- Sr4CrNb3O12 (space group Im-3m): r²SCAN magnon band width 172 meV
- AsCoO₃ScSr₂ (space group P4/nmm): r²SCAN magnon band width 87 meV
- NbNiPt₅ (space group P4/mmm): r²SCAN magnon band width 159 meV
- AgF₆Sr (space group R-3m): r²SCAN magnon band width 331 meV
- Sc2RhPt9 (space group P4/mmm): r²SCAN magnon band width 229 meV